Q: What does r2SCAN give for Ba1 La1 N3 Zr1 [P2<sub>1</sub>/m]?
A: The entropy of lattice vibrations at 50 K is 15.6 J/(mol K), the entropy of lattice vibrations at 100 K is 49.8 J/(mol K), the entropy of lattice vibrations at 200 K is 112.8 J/(mol K), the entropy of lattice vibrations at 298 K is 160.2 J/(mol K), the entropy of lattice vibrations at 600 K is 255.6 J/(mol K) and the entropy of lattice vibrations at 1000 K is 330.0 J/(mol K).

Q: What does r2SCAN+U give for Al1 O6 Sc2 V1 [R3]?
A: The entropy of lattice vibrations at 50 K is 4 J/(mol K), the entropy of lattice vibrations at 100 K is 23 J/(mol K), the entropy of lattice vibrations at 200 K is 87 J/(mol K), the entropy of lattice vibrations at 298 K is 151 J/(mol K), the entropy of lattice vibrations at 600 K is 298 J/(mol K) and the entropy of lattice vibrations at 1000 K is 419 J/(mol K).